Simulation summary

1. RbPrTe$_{2}$ (No. 166): DFT (PBE) unit cell volume (hexagonal axes, Z = 3) 488.8 Å³
2. ZrHgSe$_{2}$ (No. 166): DFT (PBEsol) unit cell volume (hexagonal axes, Z = 3) 304.2 Å³
3. K$_{5}$Br$_{7}$ (No. 12): r2SCAN+rVV10 unit cell volume (24 atoms) 865.2 Å³
4. γ′-Fe$_{3}$PdN: DFT (PBE) unit cell volume (Z = 1) 57.44 Å³, volume per atom 11.49 Å³
5. DyTmO$_{2}$(CN$_{2}$) (No. 156): r2SCAN meta-GGA unit cell volume (Z = 1) 94.57 Å³, volume per atom 13.51 Å³
6. Mg$_{6}$NbO$_{8}$ (No. 65): r2SCAN meta-GGA unit cell volume (60 atoms) 616.8 Å³
7. Li$_{8}$Cu$_{3}$Cr$_{2}$O$_{10}$ (No. 1): PBE+U unit cell volume 236.4 Å³, number of formula units Z 1
8. PdSc$_{3}$O$_{6}$ (No. 148): r2SCAN meta-GGA unit cell volume (hexagonal axes) 715.8 Å³, number of formula units Z 6
9. Hf$_{2}$CrSi$_{2}$ (No. 127): SG4 unit cell volume 156.8 Å³, number of atoms in the cell 10
10. Ba$_{4}$BiSb (No. 65): MACE-MPA-0 (machine-learned potential) unit cell volume (24 atoms) 1071 Å³
11. Sc2CdS4 (Fd-3m): SevenNet-0 (machine-learned potential) unit cell volume (56 atoms) 1271 Å³
12. ScOs$_{3}$B$_{4}$ (No. 63): r2SCAN+rVV10 unit cell volume 339.5 Å³, number of formula units Z 4